Simulation summary

BiInSe3 (C2/m) | LDA | cell volume 515.2 Å³ | number of formula units Z 4
Ba4P3 (Pbam) | r²SCAN+rVV10 | cell volume (Z = 8) 1874 Å³ | volume per atom 33.46 Å³
B4SbP3 (P-43m) | PBE | cell volume 105.9 Å³ | number of formula units Z 1
HfNbO4 (C2/m) | PBE | cell volume (24 atoms) 323.7 Å³
Ba2Sr2AsSbBr2 (P2/m) | MACE-MPA-0 (machine-learned potential) | cell volume (Z = 1) 314.5 Å³
LiCaCuSiS4 (P2_1/c) | r2SCAN | cell volume 633.0 Å³ | number of formula units Z 4
TaOs2Be (Fm-3m) | r2SCAN | cell volume (Z = 4) 222.6 Å³
GaAl5As6 (Pmm2) | SevenNet-l3i5 (machine-learned potential) | cell volume (Z = 1) 284.0 Å³
GeTiO4 (P6_3mc) | rigid-ion Morse (force field) | cell volume (12 atoms) 264.1 Å³
Ir2CoNi (I-4m2) | PBEsol | cell volume (Z = 2) 97.24 Å³
PbZrO3 (Imma) | HSE06 | cell volume (Z = 4) 281.6 Å³
β-W-type Nb3In | PBEsol | cell volume 145.7 Å³ | number of formula units Z 2
2H-WSe2 | vdW-DF3-opt2 | cell volume 122.6 Å³ | number of formula units Z 2
Nd6Zn5 (I4/mmm) | PBEsol | cell volume 541.0 Å³ | number of formula units Z 2
K2NiF4-type Sr2RuO4 | LDA | cell volume 180.5 Å³ | number of formula units Z 2
Pb2TiSnO6 (Pmm2) | MACE-MPA-0 (machine-learned potential) | cell volume (10 atoms) 135.9 Å³
Sc2ZnSnO6 (R3) | MACE-MPA-0+D3(BJ) (machine-learned potential) | cell volume (hexagonal axes, Z = 3) 352.8 Å³ | volume per atom 11.76 Å³
Ra2OsO4 (I4/mmm) | r2SCAN | cell volume (14 atoms) 229.5 Å³
TaSn2Pt2Se10 (C2/m) | r²SCAN+D3(BJ) | cell volume (30 atoms) 713.2 Å³ | volume per atom 23.77 Å³
KNbMo2Si6N12 (P-62m) | r2SCAN | cell volume (22 atoms) 264.7 Å³
Cd3Hg2Te5 (I-4m2) | PBEsol | cell volume (20 atoms) 688.0 Å³
K3LiTi4O10 (Cm) | r²SCAN+rVV10 | cell volume 477.4 Å³ | number of formula units Z 2
MgZn2SeTe2 (Cm) | r2SCAN | cell volume (Z = 4) 673.3 Å³
Mg6Pd8SbAs (P2/m) | r2SCAN | cell volume 255.7 Å³ | number of formula units Z 1
Si7C (R3) | GFN1-xTB (tight binding) | cell volume (hexagonal axes) 416.2 Å³ | number of formula units Z 3 | volume per atom 17.34 Å³
Rb2AgInBr3Cl3 (Fmm2) | PBEsol | cell volume (40 atoms) 1185 Å³
BaMgCu (P4/nmm) | HSE06 | cell volume 188.7 Å³ | number of formula units Z 2
CdHgSTe (R3m) | Stillinger-Weber (force field) | cell volume (hexagonal axes) 349.4 Å³ | number of atoms in the cell 12
CoGeO3 (R32) | r²SCAN+rVV10 | cell volume (hexagonal axes) 289.9 Å³ | number of formula units Z 6
Pt4MgGa5 (Cm) | PBEsol | cell volume (Z = 2) 328.0 Å³
face-centered cubic Ir | rMS-RPBEl | cell volume (4 atoms) 55.94 Å³
C14 HfMn2 | PBE | cell volume (12 atoms) 169.3 Å³ | volume per atom 14.11 Å³